Simulation summary

Calculations on GaAlP2 (R3m) with r2SCAN+rVV10 yield a formation energy of -0.62 eV per atom.
With HSE06, we obtain for Cu₃Be₂O₅ (P4₂/mmc, #131) a formation energy of -1.54 eV per atom.
With r²SCAN, we obtain for PdCd₂ (P-3m1, #164) a formation energy of -0.20 eV per atom.
Calculations on Zn₃HfZr₅N₉ (Cm, #8) with r²SCAN yield a formation energy of -1.36 eV per atom.
Calculations on Hf₂GeO₂ (P-1, #2) with r²SCAN yield a formation energy of -2.44 eV per atom.
Calculations on NaNb₃O₈ (P2₁/m, #11) with r²SCAN yield a formation energy of -2.74 eV per atom.
With r²SCAN, we obtain for NaNbN₂ (R-3m, #166) a formation energy of -0.97 eV per atom.
Calculations on GeAs₂ (Pnnm, #58) with r²SCAN yield a formation energy of 0.15 eV per atom.
Calculations on BaPd2Sb2 (P4/nmm) with r²SCAN yield a formation energy of -0.86 eV per atom.
With r2SCAN+rVV10, we obtain for KCrP2Se2S5 (C2) a formation energy of -0.66 eV per atom.
With r2SCAN+rVV10, we obtain for Os₄Al (I4/m, #87) (remark: doubtful: it includes the strain energy of another functional's geometry) a formation energy of 0.06 eV per atom.
With r²SCAN, we obtain for CsCuF₃ (P4/mbm, #127) a formation energy of -2.34 eV per atom.
Calculations on Cu₃Ag₃In₂ (R-3m, #166) (1/1 superlattice) with LDA (remark: doubtful: it includes the strain energy of another functional's geometry) yield a formation energy of 0.06 eV per atom.
Calculations on ZrPdAg (I4mm, #107) with HSE06 (remark: doubtful: it includes the strain energy of another functional's geometry) yield a formation energy of -0.55 eV per atom.
With BLYP, we obtain for Hf₄PtGa (I422, #97) (remark: doubtful: it includes the strain energy of another functional's geometry) a formation energy of -0.49 eV per atom.
With r2SCAN+rVV10, we obtain for InBi3 (P-3m1) a formation energy of 0.07 eV per atom.
Calculations on a configurationally random alloy of CaV₀.₇₅Mn₀.₂₅O₃ (Pnma, #62) with r2SCAN+U yield a formation energy of -2.85 eV per atom.
Calculations on CaNb₆Ga (Cmcm, #63) with r²SCAN yield a formation energy of -0.10 eV per atom.
Calculations on SbGa₃Se₄S₂ (Cm, #8) with PBEsol yield a formation energy of -0.45 eV per atom.
Calculations on K₂CuNbS₄ (Fddd, #70) with vdW-DF-cx yield a formation energy of -1.09 eV per atom.
With r²SCAN, we obtain for PtIn (P6₃/mmc, #194) a formation energy of -0.63 eV per atom.
Calculations on ordered Sb₂Se₁.₅Te₁.₅ (R-3m, #166) with r2SCAN+D3(BJ) yield a formation energy of -0.20 eV per atom.
Calculations on NiAlP (F-43m, #216) with RPA@r2SCAN yield a formation energy of -0.49 eV per atom.
With r2SCAN+rVV10, we obtain for NdPuSbI₂ (P3m1, #156) a formation energy of -1.42 eV per atom.